r2SCAN gives tin selenide (SnSe) [F4̄3m, no. 216] a cell volume (Z = 4) of 303.4 Å³.

PBEsol predicts that Cs₂Rb₂OIBr [I4mm, no. 107] has a volume of the unit cell (Z = 2) of 559.0 Å³ and a volume per atom of 39.93 Å³.

PET-OMat-S (machine-learned potential) gives TaNb₂ [Cmmm, no. 65] a unit cell volume (Z = 4) of 219.4 Å³.

r2SCAN gives CoNi₃Ag₄ [R3m, no. 160] (remark: doubtful) a unit-cell volume (hexagonal axes) of 339.3 Å³, a number of formula units Z of 3 and a volume per atom of 14.14 Å³.

r2SCAN gives Hg2Cd [I4/mmm] a volume of the unit cell of 143.1 Å³ and a number of formula units Z of 2.

r2SCAN+D4 gives Ga3AlSb4 [P-4m2] a cell volume V of 229.6 Å³, a number of formula units Z of 1 and a volume per atom of 28.70 Å³.

HSE06 gives CoGe₄ [Ccce, no. 68] a cell volume of 317.6 Å³ and a number of formula units Z of 4.

r2SCAN gives Cu₅S₂Cl₃ [C2, no. 5] a volume of the unit cell of 376.2 Å³ and a number of formula units Z of 2.